1. RbCs2I3 (space group I4/mmm): DFT-HSE06 calculated bandgap 4.83 eV